First-principles data

Pd6AuZn2 (P4_2/mnm) by DFT (r2SCAN) => absorption of a small sphere in water (400 to 700 nm) 18 μm²/μm³, absorption of a small sphere in water (700 to 1350 nm) 4.2 μm²/μm³
Ba2GaSn6 (Fm-3m) by DFT (r2SCAN) => absorption of a small sphere in water (400 to 700 nm) 12 μm²/μm³, absorption of a small sphere in water (700 to 1350 nm) 3.9 μm²/μm³
Ta5VFe4 (P4/mmm) by DFT (r2SCAN) => absorption of a small sphere in water (400 to 700 nm) 11 μm²/μm³, absorption of a small sphere in water (700 to 1350 nm) 4.4 μm²/μm³
L12 LiAl3 by DFT (r2SCAN) => absorption of a small sphere in water (400 to 700 nm) 6.1 μm²/μm³, absorption of a small sphere in water (700 to 1350 nm) 2.5 μm²/μm³
Rh4CuAl5 (P4/mmm) by DFT (r2SCAN) => absorption of a small sphere in water (400 to 700 nm) 20 μm²/μm³, absorption of a small sphere in water (700 to 1350 nm) 4.8 μm²/μm³
Zr5Ru3 (P4/mmm) by DFT (r2SCAN) => absorption of a small sphere in water (400 to 700 nm) 10 μm²/μm³, absorption of a small sphere in water (700 to 1350 nm) 4.3 μm²/μm³
WMnAl2 (P4mm) by DFT (r2SCAN) => absorption of a small sphere in water (400 to 700 nm) 6.0 μm²/μm³, absorption of a small sphere in water (700 to 1350 nm) 1.3 μm²/μm³
SrAu2Zn6 (P4/mmm) by DFT (r2SCAN) => absorption of a small sphere in water (400 to 700 nm) 11 μm²/μm³, absorption of a small sphere in water (700 to 1350 nm) 3.6 μm²/μm³
Sr2Au9Bi (R-3m) by DFT (r2SCAN) => absorption of a small sphere in water (400 to 700 nm) 20 μm²/μm³, absorption of a small sphere in water (700 to 1350 nm) 4.0 μm²/μm³
VRu3Ga2 (P4/mmm) by DFT (r2SCAN) => absorption of a small sphere in water (400 to 700 nm) 8.3 μm²/μm³, absorption of a small sphere in water (700 to 1350 nm) 4.1 μm²/μm³
Sb3As (Pmm2) by r2SCAN+rVV10 => absorption of a small sphere in water (400 to 700 nm) 7.0 μm²/μm³, absorption of a small sphere in water (700 to 1350 nm) 1.9 μm²/μm³
Mg3ZnIn12 (P4/mmm) by DFT (r2SCAN) => absorption of a small sphere in water (400 to 700 nm) 3.2 μm²/μm³, absorption of a small sphere in water (700 to 1350 nm) 0.75 μm²/μm³
Y2AgGa2 (P4/mbm) by DFT (r2SCAN) => absorption of a small sphere in water (400 to 700 nm) 21 μm²/μm³, absorption of a small sphere in water (700 to 1350 nm) 6.2 μm²/μm³
Pd8Zn2In (Immm) by DFT (r2SCAN) => absorption of a small sphere in water (400 to 700 nm) 18 μm²/μm³, absorption of a small sphere in water (700 to 1350 nm) 5.0 μm²/μm³
HoRh2Ge2 (I4/mmm) by DFT (r2SCAN) => absorption of a small sphere in water (400 to 700 nm) 20 μm²/μm³, absorption of a small sphere in water (700 to 1350 nm) 5.3 μm²/μm³
LaNi4As3 (P4/mmm) by DFT (r2SCAN) => absorption of a small sphere in water (400 to 700 nm) 23 μm²/μm³, absorption of a small sphere in water (700 to 1350 nm) 6.9 μm²/μm³
TiCu3Ga (Cmcm) by DFT (r2SCAN) => absorption of a small sphere in water (400 to 700 nm) 13 μm²/μm³, absorption of a small sphere in water (700 to 1350 nm) 5.8 μm²/μm³
BaOs2P2 (I4/mmm) by DFT (r2SCAN) => absorption of a small sphere in water (400 to 700 nm) 17 μm²/μm³, absorption of a small sphere in water (700 to 1350 nm) 5.2 μm²/μm³
Sc4NiPt2 (R-3m) by DFT (r2SCAN) => absorption of a small sphere in water (400 to 700 nm) 21 μm²/μm³, absorption of a small sphere in water (700 to 1350 nm) 6.3 μm²/μm³
HfIr3Zn2 (Cmmm) by DFT (r2SCAN) => absorption of a small sphere in water (400 to 700 nm) 12 μm²/μm³, absorption of a small sphere in water (700 to 1350 nm) 5.8 μm²/μm³
Y3Al3Ge2 (Cmcm) by DFT (r2SCAN) => absorption of a small sphere in water (400 to 700 nm) 14 μm²/μm³, absorption of a small sphere in water (700 to 1350 nm) 5.3 μm²/μm³
ZrTaAl2 (Pnma) by DFT (r2SCAN) => absorption of a small sphere in water (400 to 700 nm) 13 μm²/μm³, absorption of a small sphere in water (700 to 1350 nm) 5.1 μm²/μm³
Ti5Ni4Ir (P4/mmm) by DFT (r2SCAN) => absorption of a small sphere in water (400 to 700 nm) 11 μm²/μm³, absorption of a small sphere in water (700 to 1350 nm) 7.0 μm²/μm³
La2Cu4Zn3Ga (P-4m2) by DFT (r2SCAN) => absorption of a small sphere in water (400 to 700 nm) 26 μm²/μm³, absorption of a small sphere in water (700 to 1350 nm) 3.7 μm²/μm³